Computed values

compound & space group & method & remark & result \\
\hline
Ti3Co4Ge4 & Immm & r²SCAN & - & unit cell volume 301.2 Å³; number of formula units Z 2; volume per atom 13.69 Å³ \\
monoclinic sodium vanadium oxide NaVO$_{2}$ & C2/m, #12 & GGA-PBEsol & - & unit cell volume 80.05 Å³; number of formula units Z 2; volume per atom 10.01 Å³ \\
orthorhombic EuMnO$_{3}$ & - & r2SCAN+U & - & unit cell volume 227.6 Å³; number of atoms in the cell 20 \\
monoclinic Sn$_{5}$GeSi$_{2}$ & Cm, #8 & r²SCAN & - & unit cell volume 471.9 Å³; number of formula units Z 2 \\
rhombohedral In$_{4}$GaP$_{3}$Sb$_{2}$ & R3m, #160 & GGA-PBEsol & - & unit cell volume (hexagonal axes) 834.7 Å³; number of atoms in the cell 30; volume per atom 27.82 Å³ \\
hexagonal tungsten niobium selenide WNb$_{3}$Se$_{8}$ & P$\bar{6}$m2, #187 & vdW-DF2 & - & unit cell volume 297.0 Å³; number of atoms in the cell 12 \\
monoclinic RbSe$_{2}$IO$_{8}$ & C2/m, #12 & r²SCAN & - & unit cell volume (Z = 2) 404.9 Å³ \\
monoclinic potassium lithium bromide K$_{2}$Li$_{3}$Br$_{5}$ & C2/m, #12 & r²SCAN & - & unit cell volume 542.0 Å³; number of atoms in the cell 20 \\
Sc3NaK2Se6 & Cm, no. 8 & GGA-PBEsol & - & unit cell volume 591.4 Å³; number of atoms in the cell 24 \\
MnCuAl2 & I4/mmm & r²SCAN & - & unit cell volume (Z = 2) 107.5 Å³ \\
Bi2PdHfO6 & P1 & r2SCAN+rVV10 & - & unit cell volume (Z = 2) 290.8 Å³ \\
hexagonal zirconium lead oxide Zr$_{2}$PbO$_{3}$ & P$\bar{6}$m2, #187 & GGA-PBEsol & - & unit cell volume (6 atoms) 85.83 Å³; volume per atom 14.31 Å³ \\
Mg2ZrNi2 & I4/mmm & r²SCAN & - & unit cell volume 168.8 Å³; number of formula units Z 2; volume per atom 16.88 Å³ \\
Sn4Se5S3 & P1 & r²SCAN & - & unit cell volume 373.8 Å³; number of formula units Z 1; volume per atom 31.15 Å³ \\
monoclinic lanthanum copper nickel oxide La$_{2}$CuNiO$_{6}$ & C2/m, #12 & r2SCAN+U & - & unit cell volume (20 atoms) 228.2 Å³ \\
orthorhombic titanium iron hydride TiFeH$_{2}$ & Cmmm, #65 & GGA-PBE & doubtful & unit cell volume (Z = 4) 119.9 Å³; volume per atom 7.494 Å³ \\
orthorhombic Sc-Cu compound ScCu & Pnma, #62 & r²SCAN & - & unit cell volume 141.0 Å³; number of atoms in the cell 8; volume per atom 17.62 Å³ \\
NbIn5Al & P-1 & r²SCAN & - & unit cell volume 1674 Å³; number of atoms in the cell 70; volume per atom 23.91 Å³ \\
CuAu2Zn & P4/mmm & WC & doubtful: it relaxed to a cell whose proportions differ from the given one's by over 8% & unit cell volume 59.55 Å³; number of formula units Z 1 \\
In2WN4 & Fd-3m & r2SCAN+rVV10 & - & unit cell volume 713.4 Å³; number of atoms in the cell 56 \\
orthorhombic ScOCl & Pmmn, #59 & rev-vdW-DF2 & - & unit cell volume (6 atoms) 111.5 Å³; volume per atom 18.58 Å³ \\
NH4TlGe2Cl6 & P21 & r2SCAN+rVV10 & - & unit cell volume 577.1 Å³; number of formula units Z 2 \\
Y2TaNbO8 & P2 & MACE-MPA-0+D3(BJ) (machine-learned potential) & - & unit cell volume 149.4 Å³; number of formula units Z 1 \\
triclinic bismuth nickel osmium oxide Bi$_{2}$NiOsO$_{8}$ & P$\bar{1}$, #2 & r2SCAN+U & - & unit cell volume 171.6 Å³; number of atoms in the cell 12 \\
monoclinic Hf-Ti-W compound Hf$_{5}$Ti$_{3}$W$_{6}$ & Pm, #6 & PET-OMat-S (machine-learned potential) & - & unit cell volume 251.5 Å³; number of formula units Z 1 \\
triclinic thallium gallium tin telluride TlGaSn$_{2}$Te$_{6}$ & P1, #1 & r2SCAN+rVV10 & - & unit cell volume 361.1 Å³; number of formula units Z 1 \\
monoclinic aluminum iodide AlI$_{3}$ & P2$_{1}$/c, #14 & B3LYP & it relaxed far from the starting structure & unit cell volume 2600 Å³; number of atoms in the cell 16; volume per atom 162.5 Å³ \\
wurtzite CdSe & P63mc & MACE-MPA-0 (machine-learned potential) & - & unit cell volume (4 atoms) 121.2 Å³; volume per atom 30.30 Å³ \\
RbNaMg2Bi2 & P4mm & r²SCAN & - & unit cell volume (6 atoms) 203.2 Å³; volume per atom 33.87 Å³ \\
tetragonal CsBF$_{4}$ & I4/mcm, #140 & r²SCAN & - & unit cell volume 432.0 Å³; number of formula units Z 4 \\
hexagonal La2O2S & P-3m1 & MACE-MPA-0 (machine-learned potential) & - & unit cell volume 99.53 Å³; number of formula units Z 1; volume per atom 19.91 Å³ \\
cubic scandium tantalum carbide Sc$_{6}$Ta$_{2}$C$_{7}$ & P4$_{3}$32, #212 & r²SCAN & - & unit cell volume (Z = 4) 788.4 Å³ \\